r2SCAN meta-GGA predicts that orthorhombic PrPaNi₂In (Cmmm, #65) has a conventional cell volume of 414.0 Å³ and a number of atoms in the cell of 20.
DFT-LDA gives hexagonal RbSrCO₃F (P-6m2, #187) a conventional cell volume (Z = 1) of 108.3 Å³.
TPSS predicts that monoclinic Y₂GaN₃ (Cm, #8) has a unit-cell volume of 369.5 Å³ and a number of atoms in the cell of 24.
DFT (PBE) predicts that α-Ti (P63/mmc) has a unit cell volume of 34.68 Å³ and a number of atoms in the cell of 2.
DFT (PBEsol) predicts that monoclinic Cs₂Cd₂SPo₂ (C2/m, #12) has a unit cell volume (14 atoms) of 532.6 Å³.
DFT (PBEsol) predicts that AgCuZn2 (Pmm2) has a unit cell volume (Z = 1) of 55.32 Å³.
r2SCAN meta-GGA predicts that W2GaGeSi2 (Aem2) has a unit cell volume (24 atoms) of 342.2 Å³ and a volume per atom of 14.26 Å³.
DFT-LDA predicts that MoPt2-type VNi₂ has a unit-cell volume (6 atoms) of 63.86 Å³.
MACE-MPA-0 (machine-learned potential) predicts that trigonal NbWCN (P3m1, #156) has a unit cell volume of 42.44 Å³ and a number of formula units Z of 1.
HSE06 hybrid DFT predicts that Lu2PBi (P4/nmm) has a conventional cell volume of 230.2 Å³, a number of atoms in the cell of 8 and a volume per atom of 28.78 Å³.
DFT (PBE) predicts that BeCd2HgSe4 (Pm) has a unit cell volume (8 atoms) of 211.0 Å³.
r²SCAN+SOC gives tetragonal MgHf₂Ti (P4/mmm, #123) a unit cell volume (4 atoms) of 83.92 Å³ and a volume per atom of 20.98 Å³.
rev-vdW-DF2 predicts that monoclinic SbTeSe₄ (C2/c, #15) has a volume of the conventional unit cell (48 atoms) of 1289 Å³ and a volume per atom of 26.85 Å³.
r2SCAN meta-GGA gives monoclinic HfNbCoSi₂ (C2/m, #12) a volume of the unit cell (Z = 4) of 295.6 Å³.
r2SCAN meta-GGA predicts that monoclinic Rb₂SnZn₂Te₄ (C2/m, #12) has a unit cell volume of 621.7 Å³ and a number of atoms in the cell of 18.
DFT (PBEsol) predicts that La6In2N (Fm-3m) has a volume of the unit cell (36 atoms) of 1028 Å³.